compound; symmetry; functional; result
NiIrCaP2; #119; DFT (LDA); "unit cell volume (Z = 2) 145.6 Å³; volume per atom 14.56 Å³"
PbO2H2; #33; r2SCAN+rVV10; "unit cell volume 263.8 Å³; number of formula units Z 4"